Computed values

SiGe(100) covered by SrGe; r²SCAN with HSE06 band edges; Schottky barrier to the conduction band: 0.881 eV; Schottky barrier to the valence band: 0.153 eV
LaSn3(100)/MgTi2O5(001) Schottky contact; r²SCAN+rVV10 with HSE06 band edges (remark: this method failed a lab check: a barrier's change between two metals on one substrate); Schottky barrier to the conduction band: 0.52 eV; Schottky barrier to the valence band: 3.93 eV
AlGaAs2(110) covered by Cr; r²SCAN with HSE06 band edges (remark: this method failed a lab check: a barrier's change between two contacts on one III–V crystal; this method failed a lab check: a barrier's change between two nitrides or other such compounds on Si or Ge); Schottky barrier to the conduction band: 0.547 eV; Schottky barrier to the valence band: 1.19 eV
I4/mmm In(001) on I-4 ZnIn2Se4(100); r²SCAN+rVV10 with HSE06 band edges (remark: this method failed a lab check: a barrier's change between two metals on one substrate); Schottky barrier to the conduction band: 0.18 eV; Schottky barrier to the valence band: 1.64 eV